ZnTl2SnP4 (space group I-42m) | r2SCAN meta-GGA | unit cell volume (Z = 2) 399.4 Å³